DFT results

We ran r2SCAN + spin-orbit coupling on Co2Ni3 (R-3m) and found that its orbital magnetic moment of cobalt with spins along c is 0.070 μ_B and its Co orbital moment for magnetization along the a axis is 0.072 μ_B. When CoNi2Al3 (P4/mmm) is calculated with r2SCAN + spin-orbit coupling, the orbital magnetic moment of nickel with spins along c is 0.003 μ_B and the Ni orbital moment for magnetization along the a axis is 0.008 μ_B. We ran r2SCAN + spin-orbit coupling on VCr2Ir3 (Cmmm) and found that its μ_orb of Cr (spins ∥ b) is 0.047 μ_B and its Cr orbital moment for magnetization along the a axis is 0.048 μ_B. When C12H8FeMoN2O4 (P21/m) is calculated with r2SCAN + spin-orbit coupling, the m_orb(Fe) for M ∥ [−0.35 0 1] is 0.059 μ_B and the m_orb(Fe) for M ∥ [1 0 0.38] is 0.017 μ_B. We ran r2SCAN + spin-orbit coupling on Fe2PdP (Cmcm) and found that its orbital magnetic moment of palladium with spins along c is 0.004 μ_B. When troilite (FeS) (P-62c) is calculated with r2SCAN + spin-orbit coupling, the orbital magnetic moment of iron with spins along c is 0.046 μ_B and the Fe orbital moment for magnetization along the a axis is 0.040 μ_B. We ran r2SCAN + spin-orbit coupling on inverse Heusler Mn2CoSi and found that its Co orbital moment for magnetization along the a axis is 0.035 μ_B. We ran r2SCAN + spin-orbit coupling on Nb2FeNi3 (P63/mmc) and found that its orbital magnetic moment of iron with spins along c is 0.045 μ_B and its Ni orbital moment for magnetization along the a axis is 0.024 μ_B.